{"compound": "AlAsO4", "space_group": "Cmmm, orthorhombic", "method": "HSE06", "magnetic moment [μ_B/atom]": 0.0}
{"compound": "La3MgN3", "space_group": "P4/mmm, tetragonal", "method": "r2SCAN", "magnetic moment [μ_B/atom]": 0.0}
{"compound": "Mg7Hf2Ni2", "space_group": "Cmmm, orthorhombic", "method": "r2SCAN", "magnetic moment [μ_B/atom]": 0.0}
{"compound": "Sc3Te", "space_group": "Cmcm", "method": "r2SCAN", "magnetic moment [μ_B/atom]": 0.2}
{"compound": "LiSr2ScB4O10", "space_group": "P21/c, monoclinic", "method": "r2SCAN", "magnetic moment [μ_B/atom]": 0.0}
{"compound": "Ir3Sn7", "space_group": "Im-3m, cubic", "method": "r2SCAN", "magnetic moment [μ_B/atom]": 0.0}
{"compound": "CoB2O4", "space_group": "C2/c", "method": "r²SCAN+U", "magnetic moment [μ_B/atom]": 0.0}
{"compound": "HoRhO3", "space_group": "P21/m, monoclinic", "method": "r²SCAN+U", "remark": "4f moments left out", "magnetic moment [μ_B/atom]": 0.0}
{"compound": "La3Y2Al3O12", "space_group": "Ia-3d, cubic", "method": "r2SCAN", "magnetic moment [μ_B/atom]": 0.0}
{"compound": "Sr4Te3", "space_group": "Pm-3m, cubic", "method": "rev-vdW-DF2", "magnetic moment [μ_B/atom]": 0.0}
{"compound": "Y12Pd6Al", "space_group": "Im-3, cubic", "method": "r2SCAN", "magnetic moment [μ_B/atom]": 0.0}
{"compound": "Ni2Se", "space_group": "P4/nmm", "method": "r2SCAN", "magnetic moment [μ_B/atom]": 0.0}
{"compound": "CdIn2SnSb4", "space_group": "Pmn21, orthorhombic", "method": "r²SCAN+rVV10", "magnetic moment [μ_B/atom]": 0.0}
{"compound": "Rb2VCl4F", "space_group": "P4/mmm, tetragonal", "method": "r²SCAN+U+rVV10", "magnetic moment [μ_B/atom]": 0.0}
{"compound": "Ba3Cu3Sc4O12", "space_group": "I4/mcm, tetragonal", "method": "r2SCAN", "magnetic moment [μ_B/atom]": 0.1}
{"compound": "YLuCr2O8", "space_group": "I-4m2, tetragonal", "system": "spins ferromagnetic", "method": "r2SCAN", "magnetic moment [μ_B/atom]": 0.2}
{"compound": "Zn3TeSe2", "space_group": "Cc, monoclinic", "method": "r²SCAN+rVV10", "magnetic moment [μ_B/atom]": 0.0}
{"compound": "AlSnF7", "space_group": "P3121, trigonal", "method": "r2SCAN", "magnetic moment [μ_B/atom]": 0.0}
{"compound": "K4SrPu3O12", "space_group": "R-3, rhombohedral", "method": "r²SCAN+U", "magnetic moment [μ_B/atom]": 0.3}
{"compound": "Mg2MnIBr5", "space_group": "Cm, monoclinic", "method": "HSE06", "magnetic moment [μ_B/atom]": 0.6}
{"compound": "Ca4SnTe5", "space_group": "P-3m1, trigonal", "method": "r2SCAN", "magnetic moment [μ_B/atom]": 0.0}
{"compound": "Zn3Ta2O8", "space_group": "C2/c, monoclinic", "method": "r2SCAN", "magnetic moment [μ_B/atom]": 0.0}
{"compound": "CsCl-type IrGa", "space_group": "Pm-3m, cubic", "method": "r2SCAN", "magnetic moment [μ_B/atom]": 0.0}
{"compound": "MnIr2Al3", "space_group": "P4/mmm, tetragonal", "system": "-3.6% biaxial strain in the (110) plane", "method": "WC", "magnetic moment [μ_B/atom]": 0.2}
{"compound": "NaGaTe2", "space_group": "I-42d, tetragonal", "method": "HSE06", "magnetic moment [μ_B/atom]": 0.0}
{"compound": "NiCo5Se8", "space_group": "F-43m", "method": "r2SCAN", "magnetic moment [μ_B/atom]": 0.1}
{"compound": "Ba2InSnO6", "space_group": "Fm-3m, cubic", "method": "r2SCAN", "magnetic moment [μ_B/atom]": 0.1}
{"compound": "ordered SrIn1.5Ga0.5As2", "space_group": "P3m1, trigonal", "method": "r2SCAN", "magnetic moment [μ_B/atom]": 0.0}
{"compound": "RuCu7H6", "space_group": "Fm-3m", "method": "r2SCAN", "magnetic moment [μ_B/atom]": 0.0}
{"compound": "Sr2TaP2", "space_group": "Pmmn", "method": "r2SCAN", "magnetic moment [μ_B/atom]": 0.0}
{"compound": "InMnVH6", "space_group": "P312, trigonal", "method": "LDA+U", "magnetic moment [μ_B/atom]": 0.1}
{"compound": "Zr2VCu3", "space_group": "R-3m, rhombohedral", "method": "LAK", "magnetic moment [μ_B/atom]": 0.2}